DFT results

r²SCAN+rVV10 predicts that rhombohedral Sc3In3UTe8 [R-3m, #166] has a partial DOS of Te 5p states at E$_{F}$ per eV and Te atom of 0.082.
r²SCAN gives La$_{2}$YAl$_{3}$ [Cmmm] a partial DOS of La 5d states at E$_{F}$ per eV and La atom of 0.37, a partial DOS of La 4f states at E$_{F}$ per eV and La atom of 0.073, a partial DOS of Y 4d states at E$_{F}$ per eV and Y atom of 0.33 and a partial DOS of Al 3p states at E$_{F}$ per eV and Al atom of 0.17.
r²SCAN gives Sr$_{2}$Ir$_{3}$InGa$_{4}$ [P$\bar{4}$m2] a partial DOS of Sr 4d states at E$_{F}$ per eV and Sr atom of 0.33, a partial DOS of Ir 5d states at E$_{F}$ per eV and Ir atom of 0.58, a partial DOS of In 5s states at E$_{F}$ per eV and In atom of 0.051, a partial DOS of In 5p states at E$_{F}$ per eV and In atom of 0.26, a partial DOS of Ga 4s states at E$_{F}$ per eV and Ga atom of 0.053 and a partial DOS of Ga 4p states at E$_{F}$ per eV and Ga atom of 0.33.
r²SCAN gives TiFeNiZn [F$\bar{4}$3m] a partial DOS of Ti 3d states at E$_{F}$ per eV and Ti atom of 0.48, a partial DOS of Fe 3d states at E$_{F}$ per eV and Fe atom of 1.12, a partial DOS of Ni 3d states at E$_{F}$ per eV and Ni atom of 0.38 and a partial DOS of Zn 3d states at E$_{F}$ per eV and Zn atom of 0.019.